First-principles data

According to r2SCAN, ZnN6 (space group C2) (+0.8% biaxial strain in the (010) plane) has a theoretical minimum direct band gap of 3.841 eV. At the r2SCAN level, IrSbS (space group Pca2_1) shows a conduction-band Fröhlich electron–phonon coupling constant of 0.292, a polaronic binding energy of a conduction electron of 7.6 meV, an electron polaron mass of 0.70 m_0, a hole Fröhlich parameter αh of 0.306, an E_bind of the hole polaron of 8.0 meV and a hole-polaron mass m_pol of 0.70 m_0.